DFT results

Mg2PtGa6 (space group C2/m) / DFT (r2SCAN) / elastic stiffness C11: 92.6 GPa / elastic stiffness C12: 88.5 GPa / elastic stiffness C13: 60.4 GPa / elastic stiffness C22: 96.1 GPa / elastic stiffness C23: 57.7 GPa / elastic stiffness C33: 153 GPa
RbLi2SbBr6 (space group R-3) / DFT (LDA) / mean atomic volume: 31 Å³/atom
pyrite-type MgTe2 (space group Pa-3) / hybrid DFT (HSE06) / computed Eg: 1.9 eV
ZnFeO(PO4) (space group Cc) / hybrid DFT (HSE06) / high-frequency dielectric constant ε∞: 3.55 / index of refraction: 1.89 / birefringence: 0.241 / optical reflectivity at photon energies below Eg: 0.094 / αel: 10.2 Å³ per formula unit